{"formula": "BaTi2Te4", "sg": "P2/m", "xc": "optB88-vdW", "remark": "the magnetic order is undecided", "net moment per formula unit [μB]": 1.81}
{"formula": "MnAl2SnO6", "sg": "R3", "xc": "DFT (PBEsol)", "remark": "another spin order may be lower", "net moment per formula unit [μB]": 5.0}
{"formula": "titanium vanadium niobium oxide TiV2NbO8", "sg": "#35", "xc": "DFT (PBEsol)", "remark": "another spin order may be lower", "net moment per formula unit [μB]": 3.0}
{"formula": "magnesium silicide MgSi5", "sg": "#129", "xc": "r2SCAN meta-GGA", "net moment per formula unit [μB]": 0.00}
{"formula": "Hf6VCrMn8 intermetallic", "sg": "#139", "xc": "DFT (PBEsol)", "remark": "doubtful; another spin order may be lower", "net moment per formula unit [μB]": 2.74}
{"formula": "indium molybdenum selenide In2Mo6Se7", "sg": "#146", "xc": "r2SCAN meta-GGA", "net moment per formula unit [μB]": 0.00}
{"formula": "ReP2O7", "sg": "#148", "xc": "r2SCAN meta-GGA", "net moment per formula unit [μB]": 0.00}
{"formula": "W6LiCCl18", "sg": "#1", "xc": "r2SCAN+U", "net moment per formula unit [μB]": 0.00}
{"formula": "sodium yttrium neptunium selenide Na3Y3NpSe8", "sg": "#166", "xc": "r2SCAN+rVV10", "net moment per formula unit [μB]": 0.00}
{"formula": "cerium iridium silicide CeIrSi3", "sg": "#107", "xc": "PBEsol+U+SOC", "remark": "doubtful", "net moment per formula unit [μB]": 0.14}
{"formula": "Ir4ZnGa3", "sg": "P4/mmm", "xc": "r2SCAN meta-GGA", "net moment per formula unit [μB]": 0.00}
{"formula": "dolomite-type BaSnB2O6", "xc": "HSE06 hybrid DFT", "net moment per formula unit [μB]": 0.00}
{"formula": "MnCuCoAl", "sg": "F-43m", "xc": "HSE06 hybrid DFT", "remark": "another spin order may be lower", "net moment per formula unit [μB]": 5.87}
{"formula": "Ga2Al2Mn3YO12", "sg": "#12", "xc": "mTASK", "remark": "not the ground state", "net moment per formula unit [μB]": 12.0}
{"formula": "OsSn2 intermetallic", "sg": "#64", "xc": "r2SCANh", "net moment per formula unit [μB]": 0.00}
{"formula": "lutetium ruthenium silicide Lu2Ru3Si", "sg": "#166", "xc": "r2SCAN meta-GGA", "remark": "the magnetic order is undecided", "net moment per formula unit [μB]": 1.72}
{"formula": "potassium tungsten oxide KW2O5", "sg": "#62", "xc": "r2SCAN meta-GGA", "net moment per formula unit [μB]": 0.00}
{"formula": "Mn2ZnCd3Lu3Tl3LiKS13", "sg": "#156", "xc": "r2SCAN meta-GGA", "net moment per formula unit [μB]": 0.00}
{"formula": "tantalum vanadium tin carbide TaV4SnC3", "sg": "#31", "xc": "DFT (PBE)", "net moment per formula unit [μB]": 0.00}
{"formula": "strontium copper iridium oxide Sr2Cu2IrO5", "sg": "#15", "xc": "r2SCAN meta-GGA", "net moment per formula unit [μB]": 0.09}
{"formula": "GeO2", "sg": "#162", "xc": "r2SCAN meta-GGA", "net moment per formula unit [μB]": 0.00}
{"formula": "rubidium lithium chromium oxide RbLiCrO4", "sg": "#159", "xc": "r2SCAN meta-GGA", "net moment per formula unit [μB]": 0.00}
{"formula": "V3Te2Se", "sg": "#59", "xc": "r2SCAN+rVV10", "net moment per formula unit [μB]": 0.00}
{"formula": "HoSb", "sg": "Fm-3m", "xc": "DFT (PBE)", "remark": "other calculations of this phase find no net moment", "net moment per formula unit [μB]": 3.77}
{"formula": "CoNi2Cu2Al5 intermetallic", "sg": "#99", "xc": "DFT-LDA", "net moment per formula unit [μB]": 0.35}
{"formula": "tungsten osmium gallium antimonide W2Os4GaSb", "sg": "#123", "xc": "r2SCAN meta-GGA", "remark": "the magnetic order is undecided", "net moment per formula unit [μB]": 1.19}
{"formula": "zinc manganese oxide ZnMnO3", "sg": "#148", "xc": "AM05", "net moment per formula unit [μB]": 3.0}
{"formula": "hafnium selenide Hf2Se", "sg": "#194", "xc": "r2SCAN meta-GGA", "net moment per formula unit [μB]": 0.00}
{"formula": "lithium cobalt titanium oxide Li2CoTiO4", "sg": "#12", "xc": "DFT (PBE)", "remark": "another spin order may be lower", "net moment per formula unit [μB]": 3.00}
{"formula": "CaGaSi", "sg": "P-6m2", "xc": "r2SCAN meta-GGA", "net moment per formula unit [μB]": 0.00}
{"formula": "Ba2MnH6P4O16", "sg": "#14", "xc": "r2SCAN+U+rVV10", "remark": "the magnetic order is undecided", "net moment per formula unit [μB]": 5.00}
{"formula": "terbium iron germanide TbFe2Ge2", "sg": "#139", "xc": "r2SCAN meta-GGA", "remark": "4f moments left out", "net moment per formula unit [μB]": 5.28}